{"compound": "Pt9AlSn2", "space_group": "P4/mmm", "method": "r²SCAN", "calculated band gap [eV]": 0.0}
{"compound": "HPOF2", "space_group": "Pbca", "method": "r2SCAN+rVV10", "V_zz(O) [×10²¹ V/m²]": 6.86, "(V_xx − V_yy)/V_zz at the O site": 0.06, "O quadrupolar coupling magnitude [MHz]": 4.25, "highest-frequency O NQR line [MHz]": 1.27}